{"formula": "trigonal SnMnCrO6", "sg": "P312, trigonal", "xc": "DFT (r2SCAN)", "mean atomic volume [Å3/atom]": 10.2}
{"formula": "orthorhombic Y3GaSe2", "sg": "Immm, orthorhombic", "case": "+2% biaxial strain parallel to (001)", "xc": "DFT (r2SCAN)", "mean atomic volume [Å3/atom]": 25.3}
{"formula": "orthorhombic SiGeO4", "sg": "Pnc2, orthorhombic", "xc": "PET-MAD-S 1.6 (machine-learned potential)", "mean atomic volume [Å3/atom]": 8.4}
{"formula": "rhombohedral SrAgNiZn", "sg": "R3m, rhombohedral", "xc": "MACE-MPA-0 (machine-learned potential)", "mean atomic volume [Å3/atom]": 22.9}